Te2Se (space group P63/mmc, hexagonal)
functional: r2SCAN+rVV10
shear modulus G: 26.2 GPa
Young's modulus (Y): 68.6 GPa
negative ratio of transverse to axial strain: 0.31
ρ_calc: 6.51 g/cm³
modulus of hydrostatic compression: 56.1 GPa
A^U: 1.9

Ba3Ru2O7 (space group I4/mmm, tetragonal)
functional: r2SCAN
electron occupation of the 5p subshell per barium atom: 5.9
Ba 5p-band center vs. EF (occupied states): -12.36 eV
electron occupation of the 4d subshell per ruthenium atom: 5.9
Ru 4d-band center vs. EF (occupied states): -4.05 eV
electron occupation of the 2p subshell per oxygen atom: 5.0
O 2p-band center vs. EF (occupied states): -4.02 eV

YAu2Si2 (space group P4/nmm)
functional: r2SCAN
interband ε2 at 3 eV: 15
interband ε2 at 5 eV: 8.3

C30H40S2 (space group P-1)
functional: r2SCAN+rVV10 shifted to the HSE06 gap
index of refraction at 589 nm for light polarized 50° from the c-axis: 1.61
index of refraction at 589 nm for light polarized 41° from the c-axis: 1.92
real part of the refractive index at 589 nm with the electric field 20° off the b axis: 2.09

ScSnSbTe4 (space group R3m)
functional: optB88-vdW
me*: 0.26 m0

κ-Ga2O3 (space group Pna21, orthorhombic)
functional: r2SCAN
distance to the convex hull: 16 meV atom⁻¹
E_coh: 4.91 eV atom⁻¹
ρ_calc: 6.13 g/cm³
lab value: Ga2O3 (C2/m): cohesive energy 4.94 eV per atom (heats of formation); Ga2O3 (α (corundum type), R-3c): density 6.4762 g/cm³ (297 K, X-ray density)

VSi2/BeTe(001)
functional: r2SCAN
interfacial energy γ: 1.75 J m⁻²

SnICl (space group Pnma), electrons
functional: r2SCAN + spin-orbit coupling
S at carrier concentration 1e+18 cm⁻³ and T = 900 K: -675 uV/K
S at carrier concentration 1e+19 cm⁻³ and T = 900 K: -477 uV/K
S at carrier concentration 1e+20 cm⁻³ and T = 900 K: -283 uV/K
S at carrier concentration 1e+21 cm⁻³ and T = 900 K: -114 uV/K

rutile-type ZrO2 (space group P42/mnm)
functional: HSE06
calculated bandgap energy: 5.26 eV
lab value: ZrO2 (phase not stated): band gap 5.8 eV (gate oxide)

Rb3K2AgI6 (space group C2/m)
functional: r2SCAN+rVV10
electron occupation of the 4p subshell per rubidium atom: 6.0
centroid of the occupied Rb 4p PDOS (E_VBM = 0): -9.99 eV
electron occupation of the 3p subshell per potassium atom: 6.0
centroid of the occupied K 3p PDOS (E_VBM = 0): -12.69 eV
electron occupation of the 4d subshell per silver atom: 10
centroid of the occupied Ag 4d PDOS (E_VBM = 0): -2.00 eV

K17Fe5O16 (space group Cm, monoclinic)
functional: r2SCAN
ΘCW: -604 K

Pd4CuAl3 (space group P4/mmm, tetragonal)
functional: r2SCAN
worst-axis ρ0λ: 11.5 ×10⁻¹⁶ Ω m²

ScHf2NbC4 (space group P2/m, monoclinic)
functional: r2SCAN
shear modulus G: 185 GPa
Young's modulus (Y): 441 GPa
negative ratio of transverse to axial strain: 0.20
ρ_calc: 9.31 g/cm³
modulus of hydrostatic compression: 241 GPa
A^U: 0.02

CuMgScTe3 (space group P21/m)
functional: r2SCAN+rVV10 shifted to the HSE06 gap
refractive index extrapolated to infinite wavelength: 3.23
ε∞: 10.4
refractive index at a wavelength of 589 nm: 4.06
birefringence in the long-wavelength limit: 0.133
Δn at 589 nm: 0.699
threshold energy for direct absorption of 1 per micrometer: 1.57 eV

NaLiIn2O4 (space group I-4, tetragonal)
functional: r2SCAN+D3(BJ)
average high-frequency dielectric constant: 3.566
orientationally averaged refractive index in the long-wavelength limit: 1.888
signed birefringence (nε − nω): 0.065

Cs2KGdCl6 (space group Fm-3m)
functional: r2SCAN+rVV10
ΔHf: -2.52 eV atom⁻¹

Im-3m Cr(100) deposited on Fd-3m MgRh2O4(100)
functional: r2SCAN+rVV10
remark: this method failed a lab check: work of separation
interface separation energy: 5.37 J m⁻²

ZrCuAuZn (space group F-43m)
functional: AM05
ΔHf: -0.36 eV atom⁻¹

full-Heusler Ru2MnSi
functional: MACE-MPA-0 (a learned potential that was trained on PBE), at its own relaxed structure and not DFT's
V/N: 13.0 Å^3/atom

SrTiO2 (space group P4mm, tetragonal)
functional: r2SCAN+U
V/N: 14.9 Å^3/atom

MgAl2Se4/HgI2 vdW heterojunction
functional: r2SCAN+rVV10
binding energy per unit area: 8.87 meV/Å²
interlayer distance d: 3.714 angstrom
interface dipole potential step: -0.052 eV

La2GaGe (space group Amm2, orthorhombic)
functional: r2SCAN
interband ε2 at 3 eV: 14
interband ε2 at 5 eV: 8.1

Ca2NiCu (space group R3m, rhombohedral)
functional: r2SCAN+rVV10
CIELAB lightness: 76
redness (a*): 0.00
CIELAB b* (+ yellow, − blue): -2
chroma (C*ab): 2

In4NAs3 (space group Pmm2, orthorhombic), ε_biax = +1.5% in the (001) plane, all other strains zero
functional: vdW-DF3-opt2
calculated bandgap energy: 0.00 eV

UFe4P12 (space group Im-3), (110) surface, ending in P over 2 P, from the bulk band edges
functional: r2SCAN
valence band maximum below the vacuum level: 4.90 eV

Cs2ReF6 (space group Fm-3m)
functional: r2SCAN
magnitude of ms(Re) with SOC: 1.44 Bohr magnetons

powellite (CaMoO4)
functional: rVV10
single-crystal elastic constant C33: 129 GPa
single-crystal elastic constant C44: 36.1 GPa
single-crystal elastic constant C66: 44.4 GPa
lab value: C33 126.5 GPa (tetragonal, single crystal, 298 K), C44 36.9 GPa (tetragonal 4/m, single crystal), C66 46.1 GPa (single crystal, 293 K)

Pd6AuSb2 (space group C2/m, monoclinic)
functional: r2SCAN
mean Bader basin volume V_Bader of Pd: 16.1 Å3
mean Bader basin volume V_Bader of Au: 18.8 Å3
mean Bader basin volume V_Bader of Sb: 17.5 Å3

Si-Li-P-Mg-O glass (cation ratio Si:Li:P:Mg = 62:20:13:5)
functional: r2SCAN+rVV10
remark: a learned potential made the glass
volumetric mass density: 2.368 g/cm³
Young's modulus (Y): 62.712 GPa
avg. CN of cations: 3.941
average bond length: 1.695 angstrom
ΔEf: -2.815 eV atom⁻¹

CsSr4N8 (space group Fmmm, orthorhombic)
functional: r2SCAN+rVV10
largest local moment: 0.25 Bohr magnetons
μ0M: 0.00 T
spin polarization ratio at the Fermi energy (absolute value): 0.00 %

CuP10 (space group P-1, triclinic)
functional: r2SCAN + spin-orbit coupling
remark: The undoped crystal's own electrons and holes change the coefficient by 10 μV/K or more up to 10¹⁸ per cm³ at 900 K, and the second set's often at heavier doping and lower temperature too. Those values hang on the gap, and on giving electrons and holes the same relaxation time. r2SCAN usually makes a gap too narrow. HSE06 gives these bands a gap of 1.67 eV
electrical conductivity per relaxation time σ/τ of the undoped material at 600 K: 0.00018 ×10¹⁸ per Ω m s
electrical conductivity per relaxation time σ/τ of the undoped material at 900 K: 0.010 ×10¹⁸ per Ω m s

Zn2Al3CrO8 (space group R-3m, rhombohedral)
functional: r2SCAN+U shifted to the HSE06 gap
refractive index extrapolated to infinite wavelength: 1.82
ε∞: 3.30
refractive index at a wavelength of 589 nm: 1.84
birefringence in the long-wavelength limit: 0.050
Δn at 589 nm: 0.054
Vd: 54